First-principles data

When tetragonal CaCuIn₃ [I4mm, No. 107] is calculated with DFT (r2SCAN), the EFG tensor eigenvalue Vzz for Ca is 1.43 ×10²¹ V/m², the ηQ(Ca) is 0.00, the Ca quadrupolar coupling constant CQ (absolute value) is 1.41 MHz, the highest Ca NQR frequency is 0.302 MHz, the EFG tensor eigenvalue Vzz for Cu is -2.03 ×10²¹ V/m² and the ηQ(Cu) is 0.00. We ran r2SCAN+rVV10 on P6₃/mmc VP(10-10)/Pmmn TaNi₃(010) and found that its work of separation (WoS) is 4.61 J/m2, its shortest nearest-neighbour distance across the interface is 2.31 Å and its junction contact potential is 0.46 eV. We ran DFT (r2SCAN) on Sr2Sc3InO8 [Cm] (+0.75% biaxial strain in the (100) plane) and found that its lowest optical phonon frequency at Γ (imaginary shown as negative) is 82.12 cm-1. When Sc3Rh2In [P4/mmm] is calculated with DFT (r2SCAN), the bare intraband plasma frequency ħω_p is 3.93 eV, the minimum Drude plasma frequency over polarization directions is 3.44 eV, the lowest plasmon excitation energy is 11.89 eV, the solar absorptance at zero transmittance is 45 %, the VLT (10 nm film) is 33 % and the hyperbolic window width is 0.00 eV. When tetragonal Ti₂Ni₄CdGa [P4/mmm, No. 123] is calculated with AM05, the computed band-gap energy is 0.00 eV. We ran DFT (r2SCAN) on orthorhombic RhIr₃ZnB₃ [Pmmm, No. 47] and found that its rhodium 4d occupation number per atom is 8.3, its occupied Rh 4d band center relative to the Fermi level is -3.39 eV, its iridium 5d occupation number per atom is 7.9, its occupied Ir 5d band center relative to the Fermi level is -3.96 eV, its zinc 3d occupation number per atom is 10 and its occupied Zn 3d band center relative to the Fermi level is -7.52 eV. We ran DFT (r2SCAN) on a-W₆₅Mo₃₅ (remark: a learned potential made the glass) and found that its dens. is 15.557 g/cc, its mean coordination number (MCN) is 12.883, its mean bond length is 2.889 Å and its formation energy is 0.388 eV atom⁻¹. We ran r2SCAN+U+rVV10 and HSE06 on trigonal InVSbF₆ [P3, No. 143] (remark: signs depend on the cell's orientation) and found that its piezoelectric coefficient e11 is 0.50 C m⁻², its piezoelectric coefficient e14 is -0.16 C m⁻², its piezoelectric coefficient e15 is 0.05 C m⁻², its piezoelectric coefficient e22 is 0.36 C m⁻², its piezoelectric coefficient e31 is 0.50 C m⁻² and its piezoelectric coefficient e33 is 0.53 C m⁻². We ran r2SCAN+rVV10 on Li3Sn4Se8 [R-3m] and found that its total magnetic moment per atom is 0.00 μB/atom. We ran r2SCAN+SOC on holes in Sn3TeSeS [P21/m] (remark: The undoped crystal's own electrons and holes change the coefficient by 10 μV/K or more up to 10¹⁹ per cm³ at 600 K and up to 10¹⁹ at 900 K, and the second set's often at heavier doping and lower temperature too. Those values, of which some even have their sign reversed, hang on the gap, and on giving electrons and holes the same relaxation time. r2SCAN usually makes a gap too narrow. HSE06 gives these bands a gap of 0.54 eV) and found that its thermoelectric power at 600 K and a carrier density of 1e+18 cm⁻³ is 97 μV/K, its thermoelectric power at 600 K and a carrier density of 1e+19 cm⁻³ is 353 μV/K, its thermoelectric power at 600 K and a carrier density of 1e+20 cm⁻³ is 188 μV/K and its thermoelectric power at 600 K and a carrier density of 1e+21 cm⁻³ is 62 μV/K. When orthorhombic ZrMo₂N₄ [Pca2₁, No. 29] (no spin) is calculated with DFT (r2SCAN), the crystallographic density Dx is 7.06 g/cc and the atomisation energy per atom is 6.22 eV atom⁻¹. When monoclinic As₃Se₄ [C2/m, No. 12] is calculated with r2SCAN+rVV10, the interband contribution to ε2 at 0.5 eV is 15, the interband contribution to ε2 at 0.75 eV is 45, the interband contribution to ε2 at 1 eV is 55, the interband contribution to ε2 at 1.25 eV is 37, the interband contribution to ε2 at 1.5 eV is 34 and the interband contribution to ε2 at 2 eV is 34. We ran r2SCAN+rVV10 on monoclinic Ag₂GaBO₄ [Pc, No. 7] and found that its shear modulus μ is 34 GPa and its elastic modulus (E) is 94 GPa. When orthorhombic In₂GaBSb₂As₂ [Pmm2, No. 25] (on the lattice of In2GaBSb2P2) is calculated with LAK, the DOS within ~0.2 eV of EF is 0.071 states/eV per atom. When tetragonal LiAgO [I4/mmm, No. 139] is calculated with DFT (r2SCAN), the computed smallest direct gap is 2.06 eV. We ran r2SCAN+U on a (10-11) slab of trigonal Ba₃CoNb₂O₉ [P-3m1, No. 164] (top layer half a layer of CoO₂, then BaO, from the bulk band edges) and found that its surface ionization potential (IP) is 5.15 eV. We ran r2SCAN+rVV10 on monoclinic C₈H₁₂CuN₄O₆V₂ [P2₁/c, No. 14] and found that its mean Bader atomic volume of copper is 11.1 Å^3, its mean Bader atomic volume of vanadium is 7.8 Å^3, its mean Bader atomic volume of carbon is 9.6 Å^3, its mean Bader atomic volume of oxygen is 17.4 Å^3, its mean Bader atomic volume of nitrogen is 12.1 Å^3 and its mean Bader atomic volume of hydrogen is 6.2 Å^3. When monoclinic Mn₃Ga₂O₈ [C2/m, No. 12] is calculated with r2SCAN+U, the maximum spin moment within an atomic sphere is 3.29 μ_B. We ran hybrid DFT (HSE06) on orthorhombic RbCu₂Br₃ [Cmcm, No. 63] and found that its computed smallest direct gap is 3.40 eV and its computed Eg^SOC is 3.38 eV. When hexagonal ZnWN₂ [P6₃mc, No. 186] is calculated with DFT (r2SCAN), the Pugh's ratio B/G is 2.02, the longitudinal wave speed cL is 6.40 km s⁻¹, the transverse acoustic velocity is 3.50 km s⁻¹, the average elastic wave velocity vm is 3.90 km s⁻¹, the Debye temperature is 530 K and the lower limit of lattice thermal conductivity is 1.5 W/(m K). We ran hybrid DFT (HSE06) on rhombohedral YSc₂In₂N₅ [R-3m, No. 166] (-2.25% biaxial strain in the (0001) plane, other dimensions held) and found that its computed direct band gap is 2.890 eV. When orthorhombic MgSi₂O₅ [Ccc2, No. 37] is calculated with DFT (r2SCAN), the total magnetic moment per atom is 0.00 μB/atom. When tetragonal LaRh₂GeSb [P4/nmm, No. 129] is calculated with DFT (r2SCAN), the bare intraband plasma frequency ħω_p is 3.59 eV, the minimum Drude plasma frequency over polarization directions is 1.93 eV, the lowest plasmon excitation energy is 15.65 eV, the plasmonic figure of merit −ε′/ε″ at 633 nm is 0.04, the solar absorptance at zero transmittance is 46 % and the VLT (10 nm film) is 37 %. We ran DFT (PBEsol) on HfTiN2 [R-3m] and found that its E_form is -1.87 eV atom⁻¹.